DFT results

crystal  space group  functional  remark  result
Y3CoAg2  P4/mmm  PBEsol+DMFT  -  Sommerfeld coefficient γ 21.420 mJ/(mol K²)
a-Ti-Ta-Ba-O (cation ratio Ti:Ta:Ba = 45:38:17)  -  r2SCAN+rVV10  a learned potential made the glass  phonon entropy Sph (T = 300 K) 2.47 k_B per atom; zero-point vibrational energy 70.0 meV per atom
WCoNiRu  Pmmm  r²SCAN  -  energy above the convex hull 61 meV per atom; atomization energy per atom 5.89 eV per atom; density of states at the Fermi level 0.50 per eV per atom; Sommerfeld constant without mass enhancement 4.68 mJ/(mol K²); mass per unit volume 13.33 g/cm³; DFT+SOC formation energy 0.027 eV per atom
LaNi2Al9  P6/mmm  r²SCAN  -  energy above the convex hull 38 meV per atom; atomization energy per atom 4.20 eV per atom; density of states at the Fermi level 0.43 per eV per atom; Sommerfeld constant without mass enhancement 12.2 mJ/(mol K²); mass per unit volume 4.02 g/cm³
Hf10CuSb5  I422  r²SCAN  -  energy above the convex hull 0.0 meV per atom; atomization energy per atom 5.55 eV per atom; density of states at the Fermi level 0.48 per eV per atom; Sommerfeld constant without mass enhancement 18.2 mJ/(mol K²); mass per unit volume 12.25 g/cm³; DFT+SOC formation energy -0.535 eV per atom
La2IrCuAs2O2  P-4m2  r²SCAN  -  energy above the convex hull 43 meV per atom; atomization energy per atom 5.74 eV per atom; density of states at the Fermi level 0.39 per eV per atom; Sommerfeld constant without mass enhancement 7.44 mJ/(mol K²); mass per unit volume 8.14 g/cm³; DFT+SOC formation energy -1.955 eV per atom
Tm2C2Te  C2/m  r2SCAN+rVV10, harmonic, at constant volume  -  constant-volume heat capacity at 298 K (r2SCAN, harmonic approximation) 104.0 J/(mol K)
SrPdCuZn2  Imm2  r²SCAN  -  energy above the convex hull 97 meV per atom; atomization energy per atom 2.85 eV per atom; density of states at the Fermi level 0.44 per eV per atom; Sommerfeld constant without mass enhancement 5.15 mJ/(mol K²); mass per unit volume 6.69 g/cm³
La4RhPtBr2  P2/m  r2SCAN+rVV10  -  energy above the convex hull 0.0 meV per atom; atomization energy per atom 5.37 eV per atom; density of states at the Fermi level 0.63 per eV per atom; Sommerfeld constant without mass enhancement 11.92 mJ/(mol K²); mass per unit volume 7.05 g/cm³; DFT+SOC formation energy -1.386 eV per atom
MnFe  Imma  r²SCAN  -  energy above the convex hull 108 meV per atom; atomization energy per atom 3.84 eV per atom; density of states at the Fermi level 0.51 per eV per atom; Sommerfeld constant without mass enhancement 2.38 mJ/(mol K²); mass per unit volume 7.17 g/cm³
LiMn5Br12  C2/m  r2SCAN+U+rVV10  -  energy above the convex hull 16 meV per atom; density of states at the Fermi level 0.39 per eV per atom; Sommerfeld constant without mass enhancement 16.4 mJ/(mol K²); mass per unit volume 4.35 g/cm³
ScSb3S6  P2_1/m  r2SCAN+rVV10  -  Cv(50 K) 70 J/(mol K); Cv(100 K) 145 J/(mol K); Cv(200 K) 210 J/(mol K); Cv(298 K) 230 J/(mol K); Cv(600 K) 244 J/(mol K); Cv(1000 K) 248 J/(mol K)
Ti10GeSb6  P-31m  r2SCAN+DMFT at 600 K with a fixed double counting  -  share of the density of states projected onto magnetic ions at the poorer gap edge in dynamical mean-field theory (0 if there is no gap or a wide band sets it) 0.00 %; electronic heat capacity coefficient by DMFT 30.8 mJ/(mol K²)
Sr2YNi9  R-3m  r²SCAN  -  energy above the convex hull 84 meV per atom; atomization energy per atom 4.21 eV per atom; density of states at the Fermi level 0.62 per eV per atom; Sommerfeld constant without mass enhancement 17.5 mJ/(mol K²); mass per unit volume 7.36 g/cm³
Pd2PtAl  P4/mmm  PBEsol+DMFT  -  Sommerfeld coefficient γ 6.364 mJ/(mol K²)
PtSi2  Fm-3m  PET-OMAD-S (machine-learned potential)  -  average linear CTE at 300 K 10.38 ppm/K; mean Gruneisen parameter ⟨γ⟩ (300 K) 2.018; heat capacity at constant pressure (300 K) 67.59 J/(mol K); entropy at 298.15 K 80.55 J/(mol K)
SrZnS2  Pnma  PET-MAD, harmonic, on a structure that the potential relaxed and DFT didn't  -  upper-to-lower edge frequency ratio of the lowest phonon band gap (machine-learning potential, 1 if no gap) 1.03; zero-point energy from a machine-learned potential 32.2 meV per atom; MLIP vibrational entropy S_vib at 298 K 134.4 J/(mol K)
α-Na2PtO3  C2/c  r²SCAN  -  50 K vibrational entropy 6.0 J/(mol K); 100 K vibrational entropy 25.2 J/(mol K); 200 K vibrational entropy 72.6 J/(mol K); 298 K vibrational entropy 114.6 J/(mol K); 600 K vibrational entropy 206.4 J/(mol K); 1000 K vibrational entropy 279.6 J/(mol K)
Sc5Mg4Ti  P4/mmm  r²SCAN  -  energy above the convex hull 38 meV per atom; atomization energy per atom 3.16 eV per atom; density of states at the Fermi level 0.78 per eV per atom; Sommerfeld constant without mass enhancement 18.5 mJ/(mol K²); mass per unit volume 2.69 g/cm³
MgHfO3  R3c  PET-OMAD-S (machine-learned potential)  -  lowest Γ-point phonon frequency excluding acoustic modes (imaginary reported as negative) 154.9 cm-1; average linear CTE at 300 K 8.330 ppm/K; mean Gruneisen parameter ⟨γ⟩ (300 K) 1.428; heat capacity at constant pressure (300 K) 97.10 J/(mol K); entropy at 298.15 K 90.30 J/(mol K)
MoBe3  Pm-3m  r2SCAN, harmonic, at constant volume  -  constant-volume heat capacity at 298 K (r2SCAN, harmonic approximation) 69.6 J/(mol K)
Pd4Pt2In  C2/m  r²SCAN  -  energy above the convex hull 0.0 meV per atom; atomization energy per atom 4.61 eV per atom; density of states at the Fermi level 0.81 per eV per atom; Sommerfeld constant without mass enhancement 13.37 mJ/(mol K²); mass per unit volume 14.19 g/cm³; DFT+SOC formation energy -0.302 eV per atom
MgCo2AsP  I4mm  PBEsol+DMFT  -  Sommerfeld coefficient γ 9.200 mJ/(mol K²)
CsMoTeO6  P312  PBEsol+DMFT  -  Sommerfeld coefficient γ 6.840 mJ/(mol K²)